First-principles data

* NbMoN (space group P4/mmm, tetragonal): DFT-r2SCAN ΔE_f -0.78 eV/atom